Calculations on Ta2WMoCo8 [P3m1] with EAM (force field) yield a unit cell volume of 155.3 Å³ and a number of formula units Z of 1.

Calculations on Si5C3Ge2 [P3m1] with SevenNet-l3i5 (machine-learned potential) yield a unit cell volume of 138.2 Å³ and a number of atoms in the cell of 10.

Calculations on ZnCdS2 [P-4m2] with PET-OMat-S (machine-learned potential) yield a unit cell volume of 92.09 Å³, a number of formula units Z of 1 and a volume per atom of 23.02 Å³.

With DFT-r2SCAN, we obtain for W2BiEuO9 [Pnma] a unit cell volume (Z = 4) of 732.7 Å³ and a volume per atom of 14.09 Å³.

Calculations on Sn7TiCr8As8O48 [C2] with r2SCAN+U yield a unit cell volume (144 atoms) of 1480 Å³.

Calculations on CH3NH3F [R3m] with r2SCAN+rVV10 yield a unit cell volume (hexagonal axes) of 219.2 Å³ and a number of atoms in the cell of 27.

Calculations on Ga2V3Hf3B [P-62m] with DFT-r2SCAN yield a unit cell volume of 140.3 Å³ and a number of atoms in the cell of 9.

Calculations on SnIn2MgN4 [I-42m] with DFT-r2SCAN yield a unit cell volume of 236.2 Å³ and a number of formula units Z of 2.

Calculations on Au3Pb [Fm-3m] with PET-OMat-S (machine-learned potential) yield a unit cell volume (Z = 4) of 333.6 Å³ and a volume per atom of 20.85 Å³.

With DFT-r2SCAN, we obtain for AuMoTa [C2/m] a unit cell volume (Z = 4) of 203.4 Å³.

With DFT-PBE, we obtain for SnGe3 [P-4m2] a unit cell volume of 107.7 Å³ and a number of atoms in the cell of 4.

Calculations on alpha-cristobalite SiO2 [P41212] with DFT-r2SCAN yield a unit cell volume (12 atoms) of 171.4 Å³.

With DFT-r2SCAN, we obtain for YNi4Pt [F-43m] a unit cell volume (Z = 4) of 324.7 Å³.

Calculations on Ga2In6As7N [Pm] with DFT-PBEsol yield a unit cell volume (16 atoms) of 397.6 Å³.

With DFT-r2SCAN, we obtain for HfCuLiS3 [Cmc2_1] a unit cell volume (24 atoms) of 446.9 Å³.

With DFT-r2SCAN, we obtain for MnSr2O3F [I4mm] a unit cell volume (14 atoms) of 189.4 Å³.

Calculations on C7H14BiNO2S2 [P21] with r2SCAN+rVV10 yield a unit cell volume (54 atoms) of 544.3 Å³.

Calculations on Ti2GeO6 [P4_2/mnm] with DFT-PBEsol yield a unit cell volume (Z = 2) of 181.0 Å³.

With DFT-PBEsol, we obtain for Mg2SiGeAs4 [I-4] a unit cell volume of 384.2 Å³ and a number of formula units Z of 2.

Calculations on TiSiC2 [P3m1] with DFT-PBEsol yield a unit cell volume of 46.00 Å³ and a number of formula units Z of 1.

With DFT-r2SCAN, we obtain for CuGeB6 [Cmce] a unit cell volume (64 atoms) of 588.2 Å³.

With optPBE-vdW, we obtain for Cu3Mg2Sb [P-3m1] a unit cell volume of 102.3 Å³ and a number of atoms in the cell of 6.

Calculations on ordered Cd0.5Zn0.5S0.5Se0.5 [P3m1] with PET-MAD-S 1.6 (machine-learned potential) yield a unit cell volume (8 atoms) of 192.2 Å³.

With PET-OMAD-S (machine-learned potential), we obtain for ScCu2InO4 [C2/m] a unit cell volume of 210.1 Å³ and a number of atoms in the cell of 16.